{"formula": "MnB4 (manganese tetraboride)", "sg": "Immm", "xc": "r2SCAN, with independent particles", "optical constant k of the film at 365 nm": 2.24, "thin-film refractive index (n) at λ = 365 nm": 3.84}
{"formula": "a-O0.6667Ti0.3333", "case": "Rh_Ti center, site average", "xc": "HSE06", "remark": "this method failed its lab check; a learned potential made the glass", "E(+/0) - E_VBM [eV]": 1.47, "E_CBM - E(+/0) [eV]": 2.77, "E(0/−) - E_VBM [eV]": 1.97, "E_CBM - E(0/−) [eV]": 2.27, "E(−/2−) - E_VBM [eV]": 3.14, "E_CBM - E(−/2−) [eV]": 1.10}
{"formula": "Ti2V2Rh", "sg": "I4/mmm", "xc": "r²SCAN", "wavelength at the reflectance minimum [nm]": 400, "reflectance R(λ_dip) [%]": 50}
{"formula": "C4H7I2NTe2", "sg": "Cc", "xc": "PBEsol", "remark": "doubtful", "harmonic average of the effective mass of holes over crystal directions [m0]": 3.211}
{"formula": "lanthanum yttrium aluminum oxide (La4Y3AlO12)", "sg": "P-1", "case": "ε_biax = +2.4% in the (100) plane", "xc": "PBEsol", "volume per atom [Å³/atom]": 14.4}
{"formula": "intermetallic HfRh5Al4", "sg": "P4/mmm", "xc": "r²SCAN", "11 component of the elastic stiffness tensor in Voigt notation [GPa]": 377, "12 component of the elastic stiffness tensor in Voigt notation [GPa]": 106, "13 component of the elastic stiffness tensor in Voigt notation [GPa]": 138, "33 component of the elastic stiffness tensor in Voigt notation [GPa]": 368, "44 component of the elastic stiffness tensor in Voigt notation [GPa]": 101, "66 component of the elastic stiffness tensor in Voigt notation [GPa]": 97.6}
{"formula": "Cl4Gd3O4U", "sg": "Pmm2", "xc": "r2SCAN+U", "Gd 5d electron count per atom (filled states)": 1.2, "VBM-referenced center of mass of the occupied Gd 5d partial DOS [eV]": -5.77, "Gd 4f electron count per atom (filled states)": 7.1, "VBM-referenced center of mass of the occupied Gd 4f partial DOS [eV]": -5.99, "U 6d electron count per atom (filled states)": 1.2, "VBM-referenced center of mass of the occupied U 6d partial DOS [eV]": -5.89}
{"formula": "tetragonal yttrium dicarbide", "case": "[110] axis strained uniaxially by +1%", "xc": "CHGNet 0.3.0 (machine-learned potential)", "lowest optical-branch frequency at the BZ center (negative for an imaginary mode) [cm-1]": 151.3}
{"formula": "potassium copper uranium bromide (KCu2UBr8)", "sg": "P-1", "xc": "r2SCAN+U", "volume per atom [Å³/atom]": 34.1}
{"formula": "manganese tin bromide (MnSnBr4)", "sg": "C2/m", "xc": "r2SCAN+U+rVV10", "maximum sphere-projected spin moment [μB]": 4.57}
{"formula": "Se2S", "sg": "C2", "xc": "r2SCAN+rVV10", "DOS effective mass md* of the conduction band [m0]": 0.65, "effective conduction band density of states (300 K) [cm⁻³]": 1.3e+19, "energy difference between the first and second conduction bands [eV]": 0.07, "hole effective mass mh* [m0]": 0.54, "mh* (DOS) [m0]": 2.4, "effective density of states in the valence band at room temperature [cm⁻³]": 9.3e+19}
{"formula": "AgZn2AlS4", "sg": "I-42m", "case": "electrons", "xc": "HSE06 + SOC", "S at carrier concentration 1e+18 cm⁻³ and T = 600 K [uV/K]": -391, "S at carrier concentration 1e+19 cm⁻³ and T = 600 K [uV/K]": -202, "S at carrier concentration 1e+20 cm⁻³ and T = 600 K [uV/K]": -65}